compound & symmetry & theory & result \\
\hline
Ca3Bi5 & I-4m2 & r²SCAN+rVV10 & energy above hull (E_hull) 90 meV/atom; E_coh 3.05 eV atom⁻¹; N(E_F) 0.43 per eV per atom; unenhanced Sommerfeld coefficient γ 8.08 mJ/(mol K²); volumetric mass density 7.95 g/cc; E_form (SOC) -0.617 eV atom⁻¹ \\
Ni8Pt6Zn & P-1, no. 2 & r²SCAN & energy above hull (E_hull) 43 meV/atom; E_coh 4.99 eV atom⁻¹; N(E_F) 0.89 per eV per atom; unenhanced Sommerfeld coefficient γ 31.3 mJ/(mol K²); volumetric mass density 14.74 g/cc; E_form (SOC) -0.132 eV atom⁻¹ \\
Pd2MnIn & Pmmm, no. 47 & r²SCAN & energy above hull (E_hull) 26 meV/atom; E_coh 3.99 eV atom⁻¹; N(E_F) 0.35 per eV per atom; unenhanced Sommerfeld coefficient γ 3.28 mJ/(mol K²); volumetric mass density 9.82 g/cc \\
HfRuRh2B & P4/mmm, no. 123 & r²SCAN & energy above hull (E_hull) 66 meV/atom; E_coh 6.66 eV atom⁻¹; N(E_F) 0.61 per eV per atom; unenhanced Sommerfeld coefficient γ 7.20 mJ/(mol K²); volumetric mass density 12.03 g/cc; E_form (SOC) -0.709 eV atom⁻¹ \\
WPdPt4 & Pmmm, no. 47 & r²SCAN & energy above hull (E_hull) 26 meV/atom; E_coh 6.01 eV atom⁻¹; N(E_F) 0.72 per eV per atom; unenhanced Sommerfeld coefficient γ 10.14 mJ/(mol K²); volumetric mass density 19.49 g/cc; E_form (SOC) -0.195 eV atom⁻¹ \\
CaCu2In9 & I41/amd, no. 141 & r²SCAN & energy above hull (E_hull) 138 meV/atom; E_coh 2.67 eV atom⁻¹; N(E_F) 0.33 per eV per atom; unenhanced Sommerfeld coefficient γ 9.4 mJ/(mol K²); volumetric mass density 6.83 g/cc \\
Hf2Rh2Au & P4/mbm, no. 127 & r²SCAN & energy above hull (E_hull) 75 meV/atom; E_coh 6.19 eV atom⁻¹; N(E_F) 0.63 per eV per atom; unenhanced Sommerfeld coefficient γ 7.40 mJ/(mol K²); volumetric mass density 14.33 g/cc; E_form (SOC) -0.788 eV atom⁻¹ \\
Zr2CrSi2 & C2/m, no. 12 & r²SCAN & energy above hull (E_hull) 54 meV/atom; E_coh 5.57 eV atom⁻¹; N(E_F) 0.41 per eV per atom; unenhanced Sommerfeld coefficient γ 4.90 mJ/(mol K²); volumetric mass density 5.66 g/cc \\